Computed values

r2SCAN meta-GGA run on CdZn2Ge3As2P4 [Fdd2] finished: net magnetic moment = 0.00 μB/formula unit